Computed values

crystal & space group & functional & magnetisation [T] & spin polarisation at Fermi level [%] \\
\hline
intermetallic NbMnCoPt & Pmmm, No. 47 & r2SCAN & 0.60 & -91 \\